Calculated properties

MgCs₂Si (space group Cmcm)
functional: DFT-PBEsol
cell volume: 643.0 Å³
number of atoms in the cell: 16
volume per atom: 40.19 Å³

Pb3Sn2Se5 (space group Immm)
functional: DFT-r2SCAN
cell volume (Z = 2): 572.5 Å³

MoGeSi (space group Cmmm)
functional: DFT-PBE
cell volume (Z = 4): 173.7 Å³

InF₃ (indium trifluoride) (space group R3̄c)
functional: DFT-r2SCAN
cell volume (hexagonal axes): 358.1 Å³
number of atoms in the cell: 24

CdI2-type vanadium(II) iodide
functional: r2SCAN+rVV10
cell volume (Z = 1): 95.79 Å³
volume per atom: 31.93 Å³

Zn₃Zr₄Ti (space group P4/mmm)
functional: r2SCAN-L
remark: doubtful: it relaxed to a cell whose proportions differ from the given one's by over 8%
cell volume (Z = 1): 151.7 Å³
volume per atom: 18.97 Å³

NiAs-type CuSn
functional: DFT-PBE
cell volume (Z = 2): 77.35 Å³
volume per atom: 19.34 Å³

ScIn₃O₆ (space group R3̄)
functional: DFT (LDA)
cell volume (hexagonal axes, 60 atoms): 750.2 Å³
volume per atom: 12.50 Å³